Computed values

Task: estimate the HSE06 result for a random solid solution of SrV<sub>0.75</sub>Nb<sub>0.25</sub>O<sub>3</sub> (#221).
Answer: calculated band gap E<sub>g</sub> 1.47 eV

Q: What does r2SCAN give for ZrCoNiZn (F-43m)?
A: The magnetization M is 0.00 μB per atom.